Computed values

LaYAl2O6 (R32) by vdW-DF-cx -> unit cell volume (hexagonal axes) 318.4 Å³, number of atoms in the cell 30